Calculated properties

Formula  Theory  Valence band lineup (ZnTe measured from CaI$_2$) [eV]  Conduction band lineup (ZnTe measured from CaI$_2$) [eV]
zinc-blende ZnTe(111)B on top of trigonal CaI$_2$(0001)  r2SCAN+rVV10 with HSE06 band edges  2.19  -0.0553